r²SCAN predicts that SrHf(AsO4)2 in P-3, trigonal has a cell volume V (12 atoms) of 180.1 Å³. r2SCAN+rVV10 predicts that tetragonal CeC2 in I4/mmm has a cell volume V (6 atoms) of 91.38 Å³. PET-OMATPES (a learned potential that was trained on r2SCAN), at its own relaxed structure and not DFT's gives cubic perovskite CaTiO3 a cell volume V of 57.45 Å³ and a number of atoms in the cell of 5. r2SCAN+D3(BJ)-ATM gives Sr2ScNbO6 in R-3 a cell volume V (hexagonal axes, 30 atoms) of 390.8 Å³. GGA-PBE gives In3P2As in I-4m2, tetragonal a cell volume V of 329.6 Å³ and a number of atoms in the cell of 12. MACE-MPA-0 (machine-learned potential) predicts that CaIr2B2 in Fddd, orthorhombic has a cell volume V of 602.8 Å³ and a number of formula units Z of 8. MACE-MPA-0+D3(BJ) (machine-learned potential) gives LiInO2 in R-3m, rhombohedral a cell volume V (hexagonal axes, Z = 3) of 130.9 Å³ and a volume per atom of 10.91 Å³. GGA-PBE gives MgCdTe2 in P-4m2 a cell volume V (4 atoms) of 141.3 Å³. GFN1-xTB (tight binding) gives zinc-blende InP in F-43m, cubic a cell volume V (8 atoms) of 213.3 Å³. MACE-MPA-0 (machine-learned potential) gives Eu3CoO4 in Pm-3m a cell volume V (Z = 1) of 119.6 Å³ and a volume per atom of 14.95 Å³. SevenNet-l3i5+D3(BJ) (machine-learned potential) gives La2Lu2N3F3 in Pm, monoclinic a cell volume V of 155.3 Å³, a number of formula units Z of 1 and a volume per atom of 15.53 Å³. GGA-PBE predicts that TaWMo2 in P2/m, monoclinic has a cell volume V (Z = 1) of 65.71 Å³. vdW-DF-cx predicts that 3R-NbSe2 has a cell volume V (hexagonal axes) of 191.9 Å³ and a number of formula units Z of 3. GGA-PBEsol predicts that orthorhombic CdP2 has a cell volume V (Z = 4) of 273.7 Å³. DFT-LDA predicts that wurtzite GaN has a cell volume V of 44.79 Å³, a number of atoms in the cell of 4 and a volume per atom of 11.20 Å³. GGA-PBE predicts that TiWRh3Co3 in P-4m2, tetragonal has a cell volume V (Z = 1) of 103.8 Å³ and a volume per atom of 12.97 Å³. r2SCAN+rVV10 gives Hg3BeTe4 in I-42m, tetragonal a cell volume V of 496.6 Å³ and a number of atoms in the cell of 16. GFN1-xTB (tight binding) gives AlB7N8 in Imm2 (remark: doubtful: it relaxed to a cell whose proportions differ from the given one's by over 8%) a cell volume V of 339.8 Å³ and a number of atoms in the cell of 32. r²SCAN gives MgIr2Si2 in I4/mmm a cell volume V (10 atoms) of 155.7 Å³. GGA-PBE predicts that Dy4GaSbS9 in Aea2, orthorhombic has a cell volume V (Z = 8) of 2665 Å³. HSE gives Cd3Zn2S3Te2 in I-4m2, tetragonal a cell volume V of 535.2 Å³ and a number of atoms in the cell of 20. MACE-MPA-0+D3(BJ) (machine-learned potential) predicts that GeO2 in Pnma, orthorhombic has a cell volume V (Z = 4) of 149.1 Å³. r2SCAN+rVV10 predicts that InBH4 in F-43m, cubic has a cell volume V of 297.8 Å³ and a number of atoms in the cell of 24. HSEsol gives Mg8Cd16TeSe16S7 in Pm, monoclinic a cell volume V of 1266 Å³, a number of formula units Z of 1 and a volume per atom of 26.37 Å³. r2SCAN+rVV10 gives Sn3S4 in C2/m, monoclinic a cell volume V (Z = 2) of 339.2 Å³ and a volume per atom of 24.23 Å³. HSE predicts that BeZn4S4Te in R3m, rhombohedral has a cell volume V (hexagonal axes) of 614.8 Å³ and a number of atoms in the cell of 30. HSE gives Nb2GaC in R-3m, rhombohedral a cell volume V (hexagonal axes, 12 atoms) of 173.7 Å³ and a volume per atom of 14.48 Å³. mBEEF gives Ga3PSb2 in P3m1 a cell volume V of 154.9 Å³ and a number of atoms in the cell of 6. r²SCAN gives Li2AuGa in F-43m a cell volume V (Z = 4) of 235.0 Å³. r2SCAN+rVV10 gives CuInSe2 in P-4m2, tetragonal a cell volume V (4 atoms) of 96.84 Å³. PET-MAD-S 1.6 (machine-learned potential) gives SrAl2Ge2 in P-3m1 a cell volume V of 116.0 Å³, a number of atoms in the cell of 5 and a volume per atom of 23.20 Å³. PBEsol+D3(BJ) gives Mg2PI in R3m, rhombohedral a cell volume V (hexagonal axes) of 337.6 Å³, a number of atoms in the cell of 12 and a volume per atom of 28.13 Å³.